Simulation summary

At the DFT-HSE06 level, Ba<sub>4</sub>CaS<sub>5</sub> (R-3m, #166) shows a unit-cell volume (hexagonal axes) of 924.3 Å³ and a number of formula units Z of 3.